Calculated properties

formula	space group	theory	effective valence band density of states (300 K) [cm⁻³]	spacing between the uppermost valence band and the next one of like spin [eV]	depth of the opposite-spin valence-band top below the VBM [eV]
Mg₂GaCrN₄	Pmn2₁, no. 31	r2SCAN	3.3e+20	0.00	1.54
Na₂MgMn₂O₆	R-3, no. 148	r2SCAN+U	8.3e+20	0.00	0.25
KCr₃O₅	C2/m, no. 12	r2SCAN+U	2.2e+20	0.04	0.03
Gd₂CrSbO₇	Imma, no. 74	r2SCAN+U	2.9e+19	0.50	1.52
KCoFe₂Cl₈	P1, no. 1	r2SCAN+U+rVV10	5.7e+20	1.23	0.96
barysilite (Pb₈MnSi₆O₂₁)	-	r2SCAN+U	5.8e+20	0.00	0.63
K₂UBr₄Cl₂	C2/m, no. 12	r2SCAN+U	3.4e+20	0.02	0.92
CuNpSe₂	P2₁/c, no. 14	r2SCAN	5.9e+19	0.08	0.52
CmTeCl	P4/nmm, no. 129	r2SCAN+rVV10	1.6e+19	0.00	0.38
LiPtH₂F₈	P-1, no. 2	r2SCAN+rVV10	2.2e+21	0.25	0.16
mozartite CaMnSiO₄(OH)	-	r2SCAN+U	2.7e+19	0.36	1.88
FeBPO₄(OH)₂	P3₂21, no. 154	r2SCAN+U	9.2e+20	0.00	1.30
Cs₂CuHgF₆	I4/mmm, no. 139	r2SCAN	1.4e+20	0.58	0.12
Fr₂NaCmI₆	Fm-3m, no. 225	r2SCAN+rVV10	3.4e+20	0.00	0.00
Rb₂IrBr₂F₄	I4/mmm, no. 139	r2SCAN	1.5e+20	0.00	0.20
SrHgNpBr6	P312	r2SCAN+rVV10	1.8e+19	1.97	0.10
K₂MoCl₂F₄	C2/m, no. 12	r2SCAN+U	5.7e+20	0.00	1.30
EuInF6	Fm-3m	r2SCAN	1.4e+21	0.00	1.67
C₇H₅FeNO₅	P2₁/c, no. 14	r2SCAN+rVV10	7.6e+20	0.00	1.37
KCoIrCl₆	C2, no. 5	r2SCAN+U+rVV10	2.8e+20	0.01	0.02
Na₂CrTi₂Se₆	P-1, no. 2	r2SCAN	1.3e+20	0.34	0.37
fresnoite-type Rb₂V₃O₈	-	r2SCAN+U	4e+20	0.00	2.03
Cs₂AgFe₃F₁₂	P-1, no. 2	r2SCAN+U	1.4e+21	0.02	0.00
Tl₂Ag₂USe₄	C2/m, no. 12	r2SCAN+rVV10	1.4e+20	0.26	0.56